DFT results

PBEsol gives WTaCO (P3m1) a conventional cell volume (Z = 1) of 49.82 Å³. r2SCAN+rVV10 predicts that Sc4P3Te (P63/mmc) has a conventional cell volume of 321.3 Å³ and a number of atoms in the cell of 16. HSE06+D3(BJ) gives S (I4/mmm) a conventional cell volume (4 atoms) of 84.33 Å³. r2SCAN predicts that Ruddlesden-Popper distrontium titanate has a conventional cell volume of 190.3 Å³ and a number of atoms in the cell of 14. SevenNet-l3i5 (machine-learned potential) gives Sr2GaTaO6 (I4/m) a conventional cell volume of 253.4 Å³ and a number of atoms in the cell of 20. r2SCAN predicts that V3TaB4 (Pm) has a conventional cell volume of 76.94 Å³, a number of atoms in the cell of 8 and a volume per atom of 9.618 Å³. r2SCAN+rVV10 gives ScMn3RbTe5 (P21) a conventional cell volume of 606.6 Å³, a number of formula units Z of 2 and a volume per atom of 30.33 Å³. r2SCAN+rVV10 predicts that CdCa3O4 (P4/mmm) has a conventional cell volume of 107.4 Å³ and a number of formula units Z of 1. PBEsol gives Ti2Pt3Cu3 (R32) a conventional cell volume (hexagonal axes, 24 atoms) of 336.9 Å³. WC gives cubic strontium difluoride a conventional cell volume of 191.3 Å³, a number of atoms in the cell of 12 and a volume per atom of 15.94 Å³. r2SCAN gives Ga3AgAsPSe2 (P1) a conventional cell volume (Z = 3) of 555.4 Å³ and a volume per atom of 23.14 Å³. PET-OMat-S (machine-learned potential) gives Al5Ni2TaTi2 (P4/mbm) a conventional cell volume of 299.5 Å³ and a number of formula units Z of 2. r2SCAN+rVV10 predicts that BiBF6 (P21) has a conventional cell volume of 201.4 Å³ and a number of atoms in the cell of 16. r2SCAN predicts that In2GaAlSb4 (R3m) has a conventional cell volume (hexagonal axes) of 772.3 Å³ and a number of atoms in the cell of 24. vdW-DF-C09 gives CdSiMoO6 (P312) a conventional cell volume of 100.5 Å³, a number of atoms in the cell of 9 and a volume per atom of 11.17 Å³. rVV10 predicts that Ti4O7 (P-1) has a conventional cell volume (22 atoms) of 238.5 Å³. PET-OMat-S (machine-learned potential) predicts that ZrCuTlS3 (Cmcm) has a conventional cell volume (Z = 4) of 530.1 Å³. BEEF-vdW predicts that Na3LiTe2 (P-4m2) has a conventional cell volume of 184.2 Å³ and a number of formula units Z of 1. r2SCAN gives LiMg2Hg2Al (Pmma) a conventional cell volume of 229.0 Å³, a number of atoms in the cell of 12 and a volume per atom of 19.08 Å³. r2SCAN gives NiYb (Pnma) a conventional cell volume of 157.4 Å³, a number of formula units Z of 4 and a volume per atom of 19.68 Å³. optB88-vdW gives scheelite zirconium orthogermanate a conventional cell volume (24 atoms) of 256.3 Å³. r2SCAN gives ZrNbB4 (Pmmm) a conventional cell volume (Z = 1) of 58.39 Å³. MACE-MPA-0 (machine-learned potential) predicts that BaGeAs (P-6m2) has a conventional cell volume (Z = 1) of 86.57 Å³. MACE-MPA-0 (machine-learned potential) predicts that CrCsTe2 (R3m) has a conventional cell volume (hexagonal axes) of 403.8 Å³, a number of formula units Z of 3 and a volume per atom of 33.65 Å³. PBE gives ZnTe (zinc telluride) (F-43m) a conventional cell volume (8 atoms) of 234.5 Å³. HISS predicts that ε-titanium(II) oxide has a conventional cell volume (Z = 3) of 60.05 Å³. r2SCAN+rVV10 gives Sn3Se7 (P-1) a conventional cell volume (Z = 6) of 1611 Å³. PET-MAD-S 1.6 (machine-learned potential) gives CaLa2Te4 (I-42d) a conventional cell volume of 916.3 Å³, a number of formula units Z of 4 and a volume per atom of 32.73 Å³. AM05 predicts that Al2ScSi2 (P-3m1) has a conventional cell volume of 90.37 Å³, a number of formula units Z of 1 and a volume per atom of 18.07 Å³. PBEsol predicts that Co2Pd3 (Cmmm) has a conventional cell volume (Z = 2) of 131.6 Å³. r2SCAN+rVV10 predicts that C6H4Ag2N8 (Pna21) has a conventional cell volume (80 atoms) of 878.4 Å³. SevenNet-l3i5 (machine-learned potential) predicts that Te (tellurium) (Pm-3m) has a conventional cell volume (1 atom) of 32.67 Å³ and a volume per atom of 32.67 Å³.